Simulation summary

Q: What does DFT (PBEsol) give for a neutral Co vacancy defect (next to 4 Co, 1 Ir and 7 Ni) in Ni5Co6Ir (Cmmm) (36-atom cell, from the pure elements)?
A: The formation energy E_f is 1.73 eV.

Task: estimate the BEEF-vdW result for a neutral Cu antisite on the Ga site in AlGaCu2O4 (Pmma) (32-atom cell, from the pure elements) (remark: doubtful: it includes the strain energy of another functional's geometry).
Answer: formation energy E_f 3.29 eV

Task: estimate the HSE06 hybrid DFT result for a neutral S vacancy defect (site 1 of 2) in Zn4HgS2Te3 (R3m) (40-atom cell, from the pure elements) (remark: doubtful: it includes the strain energy of another functional's geometry).
Answer: formation energy E_f 3.66 eV

Task: estimate the r2SCAN+rVV10 result for a neutral S vacancy defect in ScCsS2 (R-3m) (28-atom cell, from the pure elements).
Answer: formation energy E_f 4.84 eV

Q: What does MACE-MPA-0 (machine-learned potential) give for a neutral Rh vacancy defect in Ag2RhMg3 (P-3m1) (48-atom cell, from the pure elements)?
A: The formation energy E_f is 1.17 eV.

Task: estimate the WC result for a neutral Hf interstitial in HfPdIn2 (P4/mmm) (32-atom cell, from the pure elements) (remark: doubtful: it includes the strain energy of another functional's geometry).
Answer: formation energy E_f 3.89 eV

Task: estimate the DFT (PBEsol) result for a neutral Ga vacancy defect in GaNiCe (P-62m) (27-atom cell, from the pure elements).
Answer: formation energy E_f 2.59 eV

Q: What does r2SCAN meta-GGA give for a neutral Zn vacancy in Ba2MnZn2As2O2 (I4/mmm) (36-atom cell, from the pure elements)?
A: The formation energy E_f is 0.61 eV.

Q: What does r2SCAN meta-GGA give for a neutral Ag vacancy defect in CuAg2PS4 (I-4) (site 2c at 0 0.5 0.25, Ag-rich)?
A: The formation energy E_f is 0.44 eV.

Q: What does HSE06 hybrid DFT give for the neutral N self-interstitial in AlB3N4 (P-43m) (32-atom cell, from the pure elements)?
A: The formation energy E_f is 5.61 eV.

Task: estimate the r2SCAN meta-GGA result for a neutral Mg vacancy defect in RuMg7Y3 (P6_3/mmc) (site 6h at 0.77 0.55 0.25, Mg-rich).
Answer: formation energy E_f 0.94 eV

Q: What does r2SCAN meta-GGA give for a neutral P vacancy defect in orthorhombic tungsten diphosphide (site 4a at 0 0.43 0.88, P-rich)?
A: The formation energy E_f is 3.27 eV.

Q: What does HSE06 hybrid DFT give for a neutral Ti-on-Ru antisite in Ti3Ru2Cu (P4/mmm) (24-atom cell, from the pure elements) (remark: doubtful: it includes the strain energy of another functional's geometry)?
A: The formation energy E_f is 2.87 eV.

Task: estimate the r2SCAN meta-GGA result for a neutral Fe vacancy defect in D03 triiron silicide (site 4a at 0 0 0, Fe-rich).
Answer: formation energy E_f 0.57 eV

Q: What does HSE06 hybrid DFT give for a neutral Co-on-Y antisite in YCoF5 (C2/c) (28-atom cell, from the pure elements) (remark: doubtful: it includes the strain energy of another functional's geometry)?
A: The formation energy E_f is 9.08 eV.

Task: estimate the DFT (PBEsol) result for a neutral La antisite on the Cu site in ZnCuLa4 (P4/mmm) (24-atom cell, from the pure elements).
Answer: formation energy E_f 0.70 eV

Q: What does HSE06 hybrid DFT give for a neutral Ti vacancy in Ti3Co2Al3 (P-62m) (24-atom cell, from the pure elements) (remark: doubtful: it includes the strain energy of another functional's geometry)?
A: The formation energy E_f is 3.88 eV.

Q: What does N12 give for a neutral Al vacancy defect in AlCrF6 (R-3) (32-atom cell, from the pure elements) (remark: doubtful: it includes the strain energy of another functional's geometry)?
A: The formation energy E_f is 11.58 eV.

Q: What does r2SCAN meta-GGA give for a neutral S vacancy in Ge2TeS (P21/m) (S-rich) (remark: Another defect let the crystal relax to a form that is 6 meV per atom lower, so the crystal is unstable at 0 K)?
A: The formation energy E_f is 1.39 eV.

Q: What does r2SCAN meta-GGA give for a neutral Pd vacancy defect in Al21Pd8 (I4_1/a) (site 16f at 0.1 0.46 0.67, Pd-rich)?
A: The formation energy E_f is 3.00 eV.

Q: What does DFT (PBEsol) give for a neutral In vacancy defect (site 3 of 3) in In8RhCa2 (P4/mmm) (33-atom cell, from the pure elements) (remark: doubtful)?
A: The formation energy E_f is 1.24 eV.

Task: estimate the r2SCAN meta-GGA result for a neutral Hg vacancy defect in HgSrO2 (R-3m) (28-atom cell, from the pure elements) (remark: doubtful: it includes the strain energy of another functional's geometry).
Answer: formation energy E_f 3.54 eV

Task: estimate the r2SCAN+U result for a neutral F vacancy in BaNiF4 (Cmc21) (site 4a at 0 0.33 0.77, F-rich).
Answer: formation energy E_f 5.40 eV

Q: What does MACE-MPA-0 (machine-learned potential) give for a neutral W antisite on the Cr site in AlCr4W (F-43m) (24-atom cell, from the pure elements)?
A: The formation energy E_f is 0.95 eV.